Computed values

[HSE06] tetragonal GaZnMg4 in I422: unit-cell volume = 244.1 Å³, number of formula units Z = 2